- TmNd$_{3}$Na$_{4}$S$_{8}$ (R$\bar{3}$m): r2SCAN shifted to the HSE06 gap refractive index at long wavelengths 2.24, electronic permittivity 5.00, refractive index at 589 nm 2.35, birefringence at long wavelengths 0.124, birefringence at 589 nm 0.154, Abbe number 14
- ZrCuAl (P-62m), (10-10) surface, 5.7 Å film: DFT-PBEsol density of states within about 0.2 eV of the Fermi level 1.104 states/eV per atom
- MnCs$_{4}$F$_{6}$ (R$\bar{3}$c): r2SCAN+U energy above hull 18 meV/atom, density 4.63 g/cm³
- Cu$_{4}$YSi$_{3}$ (P4/mmm): G0W0 from r2SCAN lifetime of electrons at 2 eV by G0W0 14.1 fs, inelastic mean free path of electrons at 2 eV by G0W0 7.4 nm, inelastic mean free path of electrons at 5 eV by G0W0 2.1 nm, lifetime of holes at 2 eV by G0W0 9.3 fs, inelastic mean free path of holes at 2 eV by G0W0 3.6 nm
- a-Ge$_{10}$Se$_{62}$Te$_{28}$: r2SCAN with HSE06's shift (remark: a learned potential made the glass; this method failed a lab check: Tauc gap, between like materials) theoretical Tauc gap 1.012 eV
- NaZn(CO$_{3}$)(OH) (Pc), temp. 300 K: DFT (r2SCAN) frequency below which heat is carried (90%) 191 cm-1
- Al2MoO6 (P21/c): DFT (r2SCAN) formation energy -2.72 eV/atom
- AcBS$_{3}$ (Pna2$_{1}$): DFT (r2SCAN) energy above hull 0.0 meV/atom, cohesive energy 5.32 eV/atom, density 4.84 g/cm³, formation energy with spin-orbit coupling -1.596 eV/atom
- Y2IrAl (P21/m): DFT (r2SCAN) plasma frequency 3.10 eV, rms Fermi velocity 3.56 ×10⁵ m/s, resistivity times mean free path 19.6 ×10⁻¹⁶ Ω m², lowest plasma frequency 2.47 eV, highest plasma frequency 4.01 eV, resistivity times mean free path along best axis 12.5 ×10⁻¹⁶ Ω m²
- Mn$_{3}$B$_{4}$ (Immm): DFT (r2SCAN) rms displacement at 298 K (Mn, a) 0.053 Å, rms displacement at 298 K (Mn, b) 0.053 Å, rms displacement at 298 K (Mn, c) 0.051 Å, rms displacement at 298 K (B, a) 0.057 Å, rms displacement at 298 K (B, b) 0.066 Å, rms displacement at 298 K (B, c) 0.061 Å
- Ga$_{5}$IrSc$_{3}$ (P$\bar{6}$2m): DFT (r2SCAN) field gradient Vzz (Sc) 1.72 ×10²¹ V/m², field gradient's asymmetry (Sc) 0.36, quadrupole coupling size (Sc) 9.15 MHz, highest NQR line (Sc) 1.93 MHz
- Ga$_{3}$In$_{2}$BAs$_{6}$ (Pmm2), neutral arsenic vacancy (V$_{\mathrm{As}}$) (site 2 of 6), 24-atom cell, μ$_{i}$ = μ$_{i}$(pure element): MACE-MPA-0 (machine-learned potential) formation energy 1.70 eV
- amorphous 87.6ZnO–6.7Ga$_{2}$O$_{3}$–5.6Al$_{2}$O$_{3}$ (mol%): r2SCAN+rVV10 (remark: a learned potential made the glass) Cahill-Pohl minimum thermal conductivity at 300 K 0.97 W/(m K), Cahill-Pohl minimum thermal conductivity at high temperature 1.1 W/(m K), longitudinal speed of sound 5.24 km/s, transverse speed of sound 2.58 km/s
- Tutton salt Tl$_{2}$Zn(SO$_{4}$)$_{2}$·6H$_{2}$O(001) surface, terminated by H (out of OH$_{2}$) over a half layer of H, OH (out of OH$_{2}$), 2 O, H, Tl, O, SH, O, O, H, ZnO$_{2}$, H, O, O, SH, O, Tl, H, 2 O, OH$_{2}$, 2 H, OH$_{2}$ and 2 O: DFT (r2SCAN) surface energy 0.29 J/m2
- Ta2MoO6 (P42/mnm): DFT (r2SCAN) volume 11.6 Å³/atom
- C(110) [Fd$\bar{3}$m] with a LaYO$_{3}$(001) [Pnma] overlayer: r2SCAN+rVV10 shortest distance across 1.42 Å